Computed values

MoRh$_{6}$Ga in P4/mmm, tetragonal by r²SCAN → cell volume V 111.1 Å³, number of atoms in the cell 8
MgSnP$_{2}$O$_{8}$ in C2/m, monoclinic by PET-OMAD-S (machine-learned potential) → cell volume V 275.5 Å³, number of formula units Z 2, volume per atom 11.48 Å³
strontium thorate (SrThO$_{3}$) in Pnma, orthorhombic by r²SCAN → cell volume V 339.4 Å³, number of atoms in the cell 20
BaNbO$_{2}$(AsO$_{4}$) in P2$_{1}$/c, monoclinic by r²SCAN → cell volume V 562.3 Å³, number of formula units Z 4
Bi2GaSbTe6 in P1 by rVV10 → cell volume V 694.9 Å³, number of atoms in the cell 20
NaTlPo in P4/nmm, tetragonal by r2SCAN+rVV10 → cell volume V 200.3 Å³, number of atoms in the cell 6
LiCuPa$_{2}$Se$_{6}$ in P1, triclinic by r2SCAN+rVV10 → cell volume V 260.3 Å³, number of atoms in the cell 10
AgNiPdSn in P3m1, trigonal by PBEsol → cell volume V 65.57 Å³, number of formula units Z 1
HfWSi in Ima2, orthorhombic by PBE → cell volume V 197.6 Å³, number of formula units Z 4
Ag2AuSn in F-43m by PET-MAD-S 1.6 (machine-learned potential) → cell volume V (Z = 4) 303.8 Å³
Mn$_{4}$Co$_{11}$Ge$_{5}$ in R$\bar{3}$m, rhombohedral by PBE → cell volume V (hexagonal axes, Z = 3) 703.2 Å³
CdZn$_{3}$Hg$_{2}$S$_{5}$Se in Cm, monoclinic by Stillinger-Weber (force field) → cell volume V 545.7 Å³, number of formula units Z 2, volume per atom 22.74 Å³
HfZrCN in P3m1, trigonal by MACE-MPA-0 (machine-learned potential) → cell volume V 49.78 Å³, number of atoms in the cell 4
LaYBi in P4/nmm, tetragonal by SevenNet-l3i5 (machine-learned potential) → cell volume V 195.1 Å³, number of formula units Z 2, volume per atom 32.52 Å³
ZrCoZn in Cmcm, orthorhombic by PBEsol → cell volume V (Z = 4) 178.2 Å³
CuIn$_{3}$Sb$_{2}$Te$_{2}$ in Fmm2, orthorhombic by HSE06+D3 → cell volume V (32 atoms) 1002 Å³
Ba$_{4}$Te$_{3}$S in Pm$\bar{3}$m, cubic by r2SCAN+D3(BJ) → cell volume V 327.0 Å³, number of formula units Z 1, volume per atom 40.88 Å³
LaMgPO in R$\bar{3}$m, rhombohedral by MACE-MPA-0 (machine-learned potential) → cell volume V (hexagonal axes, Z = 6) 470.4 Å³
BaRuN3 in Cmcm by PET-OMAD-S (machine-learned potential) → cell volume V 314.2 Å³, number of atoms in the cell 20
NaCd2GaO4 in I-42m by HSE06 → cell volume V (Z = 2) 236.9 Å³, volume per atom 14.81 Å³
NbAl4 in R-3m by optB88-vdW → cell volume V (hexagonal axes, 15 atoms) 257.4 Å³
MnCoCuGe$_{2}$ in Pmma, orthorhombic by r²SCAN → cell volume V 135.0 Å³, number of formula units Z 2
K$_{2}$NaLuF$_{6}$ in I4/m, tetragonal by SevenNet-l3i5 (machine-learned potential) → cell volume V (Z = 2) 333.2 Å³, volume per atom 16.66 Å³
MgCd2Zn3Te6 in P3m1 by r²SCAN → cell volume V 379.3 Å³, number of formula units Z 1
TiMoSe$_{4}$ in P$\bar{6}$m2, hexagonal by LDA → cell volume V 118.6 Å³, number of atoms in the cell 6
ScAl$_{3}$C$_{3}$ in P6$_{3}$/mmc, hexagonal by PBEsol → cell volume V 161.4 Å³, number of atoms in the cell 14
ZrNb$_{2}$W$_{3}$ in P4/mmm, tetragonal by PET-MAD-S 1.6 (machine-learned potential) → cell volume V (6 atoms) 105.6 Å³
Rb$_{2}$ScAgCl$_{6}$ in Fm$\bar{3}$m, cubic by rSCAN → cell volume V (Z = 4) 1104 Å³, volume per atom 27.60 Å³
Rb4I3BrF4 in Amm2 by HSE06 → cell volume V (24 atoms) 733.9 Å³
NH$_{4}$PbCl$_{3}$ in R3, rhombohedral by r²SCAN → cell volume V (hexagonal axes, 27 atoms) 528.7 Å³, volume per atom 19.58 Å³
wurtzite InP in P63mc by OFR2 → cell volume V (Z = 2) 101.7 Å³
NaAg$_{2}$TiS$_{4}$ in P$\bar{4}$2m, tetragonal by r²SCAN → cell volume V (Z = 1) 196.5 Å³